[r2SCAN] ScAl₇O₁₂ (space group Pc): volume of the conventional unit cell = 354.8 Å³, number of atoms in the cell = 40
[PBEsol] CuZrTeO6 (space group P42nm): volume of the conventional unit cell (18 atoms) = 210.9 Å³
[r2SCAN+rVV10] Ni₂Se₃ (space group P3̄1c): volume of the unit cell (Z = 4) = 344.0 Å³
[vdW-DF] TiIr₃O₈ (space group C2/m): unit cell volume = 268.8 Å³, number of atoms in the cell = 24, volume per atom = 11.20 Å³
[r2SCAN] Bi4Si9O24 (space group P-6): conventional cell volume = 509.1 Å³, number of formula units Z = 1, volume per atom = 13.76 Å³
[EAM (force field)] Ti2CuAl (space group P4/mmm): unit cell volume = 128.3 Å³, number of atoms in the cell = 8
[PBE] HfZr₂NbN₄ (space group Cmmm): unit cell volume (Z = 2) = 188.4 Å³
[r2SCAN+U] KSr₂NpCl₈ (space group P2/m): unit cell volume (12 atoms) = 398.3 Å³
[PBE] CaF2-type cobalt disilicide: cell volume (Z = 4) = 153.9 Å³
[r2SCAN+rVV10] BaSi (barium monosilicide) (space group Cmcm): volume of the conventional unit cell = 248.7 Å³, number of formula units Z = 4
[r2SCAN] KZr₁₀O₂N₉ (space group R3m): unit-cell volume (hexagonal axes) = 821.7 Å³, number of atoms in the cell = 66
[r2SCAN] BaSc₆Ir₆Al₂Sb₂ (space group P4̄m2): cell volume V (17 atoms) = 335.8 Å³, volume per atom = 19.75 Å³
[HSE06] CaAuZn₂Sn (space group I4mm): unit cell volume = 218.5 Å³, number of formula units Z = 2
[PBEsol] Mg₃Ga (space group R3̄m): volume of the unit cell (hexagonal axes, 48 atoms) = 961.5 Å³, volume per atom = 20.03 Å³
[PBEsol] Ga2TeS (space group P4/mmm): volume of the conventional unit cell = 84.96 Å³, number of formula units Z = 1
[r2SCAN+D3(BJ)] C₁₀H₈N₂O₂Te (space group P1̄) (remark: doubtful: it relaxed to a cell whose proportions differ from the given one's by over 8%): cell volume V = 471.9 Å³, number of atoms in the cell = 46
[GFN1-xTB (tight binding)] GeSi₇ (space group I4̄2m): cell volume = 356.6 Å³, number of formula units Z = 2, volume per atom = 22.29 Å³
[r2SCAN] Sr₂IrPt₃Sb₄ (space group P4̄m2): conventional cell volume = 231.6 Å³, number of atoms in the cell = 10
[r2SCAN] K₂MgMoO₂(AsO₄)₂ (space group P1): volume of the unit cell = 970.9 Å³, number of formula units Z = 4
[r2SCAN+rVV10] Nb₃Tc₂ (space group I4/mmm): unit cell volume = 163.2 Å³, number of atoms in the cell = 10
[N12] ScNbB₂ (space group Amm2): unit-cell volume (Z = 2) = 95.24 Å³
[r2SCAN] Cu₂IrGa (space group P4/mmm): conventional cell volume = 51.20 Å³, number of formula units Z = 1
[PBE] Cs₂NaYBr₆ double perovskite: cell volume V = 1521 Å³, number of atoms in the cell = 40
[r2SCAN] Pd₃Al (space group I4/mmm): unit cell volume (8 atoms) = 116.5 Å³, volume per atom = 14.56 Å³
[PBEsol] VTa₄NbC₆ (space group P3̄m1): volume of the conventional unit cell (Z = 1) = 127.3 Å³
[r2SCAN+D4] YGa₂ (space group P6/mmm): cell volume V = 61.71 Å³, number of formula units Z = 1
[LDA] SrTaO₃ (space group Imma): cell volume V (20 atoms) = 251.1 Å³, volume per atom = 12.55 Å³
[r2SCAN] Li₉MgCo₂O₃ (space group P3̄m1): conventional cell volume = 184.5 Å³, number of formula units Z = 1, volume per atom = 12.30 Å³
[PET-MAD-S 1.6 (machine-learned potential)] Ca3SnTe4 (space group Pm-3m): unit-cell volume = 259.0 Å³, number of formula units Z = 1
[r2SCAN] BaCa₃Rh (space group P6₃/mmc): conventional cell volume (10 atoms) = 382.5 Å³
[r2SCANh] Sr₅As₂O₂ (space group Ima2): unit cell volume = 965.5 Å³, number of atoms in the cell = 36
[PBEsol] VCu₃ (space group I4/mmm): cell volume = 94.12 Å³, number of atoms in the cell = 8, volume per atom = 11.76 Å³